DFT results

CaCeUO6 (P3m1) was studied in PBEsol, where its unit cell volume (9 atoms) equals 116.3 Å³ and its volume per atom equals 12.92 Å³. monoclinic LiB<sub>4</sub> (P2/m) was studied in r2SCAN, where its unit cell volume equals 364.0 Å³, its number of formula units Z equals 8 and its volume per atom equals 9.100 Å³. Within r2SCAN+rVV10, monoclinic yttrium monocarbide (C2/m) is found to have a unit cell volume (8 atoms) of 155.7 Å³. RbCa(OH)3 (P1) was studied in r2SCAN+rVV10, where its unit cell volume (8 atoms) equals 100.4 Å³ and its volume per atom equals 12.55 Å³. Within PBE, Ba3MgS4 (Pm-3m) is found to have a unit cell volume of 244.3 Å³ and a number of formula units Z of 1. trigonal InB<sub>5</sub>AsSb<sub>5</sub> (P3m1) was studied in OFR2, where its unit cell volume equals 234.9 Å³ and its number of atoms in the cell equals 12. Within r2SCAN, tetragonal Ru<sub>6</sub>Dy<sub>2</sub>Ca<sub>3</sub>KSi<sub>6</sub> (P4mm) is found to have a unit cell volume of 392.2 Å³ and a number of atoms in the cell of 18. ZrCoBe (Pnma) was studied in r2SCAN, where its unit cell volume (12 atoms) equals 161.8 Å³. tetragonal Ni<sub>3</sub>CoSi<sub>8</sub> (P4/mmm) was studied in MACE-MPA-0 (machine-learned potential), where its unit cell volume equals 159.7 Å³ and its number of atoms in the cell equals 12. CuAu-type PtNi was studied in PBEsol, where its unit cell volume (2 atoms) equals 25.65 Å³ and its volume per atom equals 12.82 Å³. Within HSEsol, monoclinic MnB<sub>3</sub> (C2/m) is found to have a unit cell volume of 116.6 Å³ and a number of atoms in the cell of 16. monoclinic HgAg<sub>2</sub>P<sub>8</sub> (P2<sub>1</sub>/c) was studied in r2SCAN, where its unit cell volume (Z = 2) equals 444.0 Å³. monoclinic PdCO<sub>3</sub> (P2<sub>1</sub>/m) was studied in HSE06+D3, where its unit cell volume (10 atoms) equals 118.4 Å³. Within rev-vdW-DF2, hexagonal MoV<sub>2</sub>Se<sub>6</sub> (P-6m2) is found to have a unit cell volume of 187.0 Å³ and a number of formula units Z of 1. Within PBE, tetragonal HfNF (P4/nmm) is found to have a unit cell volume of 82.68 Å³ and a number of formula units Z of 2. orthorhombic TaCu<sub>3</sub>Se<sub>2</sub>S<sub>2</sub> (Cmm2) was studied in LDA, where its unit cell volume (16 atoms) equals 322.6 Å³ and its volume per atom equals 20.16 Å³. trigonal ThNa<sub>2</sub>Sb<sub>2</sub> (P-3m1) was studied in r2SCAN, where its unit cell volume (5 atoms) equals 158.8 Å³ and its volume per atom equals 31.77 Å³. Within HSE06, cubic ZnBa<sub>2</sub>Ge (Fm-3m) is found to have a unit cell volume (Z = 4) of 536.3 Å³. Al4GeC4 (Pnnm) was studied in r2SCAN, where its unit cell volume (Z = 4) equals 417.2 Å³ and its volume per atom equals 11.59 Å³. Within r2SCAN, tetragonal In<sub>3</sub>Pd<sub>12</sub>Mn (P4/mmm) is found to have a unit cell volume (16 atoms) of 251.0 Å³. orthorhombic TaSr<sub>2</sub>RbO<sub>5</sub> (Immm) was studied in PBEsol, where its unit cell volume (18 atoms) equals 286.4 Å³. orthorhombic CoIr<sub>2</sub>Ta (Ama2) was studied in r2SCAN, where its unit cell volume equals 224.0 Å³ and its number of formula units Z equals 4. Within r2SCAN, tetragonal ordered AuGa<sub>1.5</sub>Al<sub>0.5</sub> (P4/nmm) is found to have a unit cell volume (12 atoms) of 223.3 Å³. Within r2SCAN+rVV10, NaTlCaCl4 (Imma) is found to have a unit cell volume (28 atoms) of 810.9 Å³ and a volume per atom of 28.96 Å³. Within MACE-MPA-0 (machine-learned potential), PbSi7C2Ge6 (Imm2) is found to have a unit cell volume of 624.6 Å³, a number of atoms in the cell of 32 and a volume per atom of 19.52 Å³. triclinic MoV<sub>2</sub>O<sub>7</sub> (P-1) was studied in r2SCAN+U+rVV10, where its unit cell volume (Z = 3) equals 367.2 Å³. Within r2SCAN, Ca3Sr3As4P2 (P-62m) is found to have a unit cell volume of 334.3 Å³ and a number of atoms in the cell of 12. YMnFeGe2 (I-4m2) was studied in PBEsol, where its unit cell volume equals 158.3 Å³, its number of atoms in the cell equals 10 and its volume per atom equals 15.83 Å³. Within PBEsol, rhombohedral Al<sub>2</sub>In<sub>3</sub>NP<sub>4</sub> (R3m) is found to have a unit cell volume (hexagonal axes) of 634.9 Å³ and a number of atoms in the cell of 30. rhombohedral ThBeN<sub>2</sub> (R-3m) was studied in r2SCAN, where its unit cell volume (hexagonal axes) equals 197.2 Å³ and its number of atoms in the cell equals 12. Within HSE06, hexagonal BeNaSb (P6<sub>3</sub>/mmc) is found to have a unit cell volume (6 atoms) of 138.4 Å³. Within PBEsol, NaCl-type tungsten mononitride is found to have a unit cell volume (8 atoms) of 79.54 Å³ and a volume per atom of 9.942 Å³.